Computed values

formula  space group  theory  Sommerfeld coefficient γ [mJ/(mol K²)]
Nb2NiSi2  Immm  PBEsol+DMFT  3.370
BaSr3Ca2Tc2O12  P-4  PBEsol+DMFT  57.62